| formula | space group | system | theory | remark | result |
|---|---|---|---|---|---|
| La4CoIn | #12 | - | DFT (r2SCAN) | - | electronic density of states at the Fermi level N(EF) 0.85 per eV per atom |
| Ba3Rh2WO9 | #194 | - | hybrid DFT (HSE06) | - | calculated Eg^dir 3.25 eV; calculated Eg^SOC 3.10 eV; calculated lowest direct bandgap including spin-orbit interaction 3.10 eV |
| LaYGaAl | F-43m | - | HSE12 | - | frequency of the lowest Γ-point optical mode (negative values denote imaginary frequencies) 139.2 1/cm |
| In2O3 | - | Au migration by the interstitial mechanism, bixbyite, charge +3 | CCSD(T) embedded in RPA+ | this method missed its lab check | migration barrier in all three dimensions 1.61 eV |
| Sc4CPS2 | #10 | - | DFT (r2SCAN) | - | plasma frequency 3.91 eV; RMS Fermi velocity 6.63 ×10⁵ m/s; λ × ρ0 21.7 ×10⁻¹⁶ Ω m²; minimum plasma energy ħω_p 3.63 eV; ħω_p (max) 4.11 eV; ρ × λ (best axis) 20.7 ×10⁻¹⁶ Ω m² |
| ZrV2N3 | R32 | - | DFT-PBEsol | - | bulk elastic modulus 307 GPa |
| Ba2NbSbO6 | Pmmn | - | DFT (r2SCAN) | has imaginary modes | optical dielectric constant 4.75; refractive index 2.18; Δn 0.237; sub-gap reflectivity R 0.138; electronic polarizability 21.5 Å³ per formula unit; wavenumber of the highest-lying longitudinal polar phonon 809 1/cm |
| Pb4Sn3WO13 | #160 | - | DFT (r2SCAN) | - | electron effective mass for density of states calculations 0.35 mₑ; Nc at 300 K 5.1e+18 cm⁻³; energy distance from the lowest conduction band to the next 0.99 eV; mh 2.8 mₑ; effective hole mass for density of states calculations 11 mₑ; Nv at 300 K 8.7e+20 cm⁻³ |
| AgBF4 (silver tetrafluoroborate) | #62 | holes in the valence band | r2SCAN + SOC | The holes are so heavy that they may hop rather than move in bands, which the calculation assumes | thermopower S with 1e+18 carriers/cm³ at 300 K 832 uV/K; thermopower S with 1e+19 carriers/cm³ at 300 K 634 uV/K; thermopower S with 1e+20 carriers/cm³ at 300 K 435 uV/K; thermopower S with 1e+21 carriers/cm³ at 300 K 237 uV/K |
| amorphous ZrO2 | - | interstitial Ag, mean over sites | hybrid DFT (HSE06) | this method failed its lab check; a learned potential made the glass | effective correlation energy U_eff at q = +1 3.34 eV; effective correlation energy U_eff at q = 0 -0.37 eV |
| TaS2 (tantalum disulfide) | #166 | [11-20]–[1-100] shear strain: +2.25% | HSE06+D3(BJ) | - | calculated band-gap energy 0.00 eV |
| Ca10(AsO4)6Se | P-3 | - | r2SCAN + SOC | - | valence-band spin-splitting energy 0.00 meV; k-linear spin-splitting coefficient of the valence band 0.00 eV Å; spin-orbit-induced spin splitting in the conduction band 0.00 meV; CB spin-splitting coefficient α 0.00 eV Å |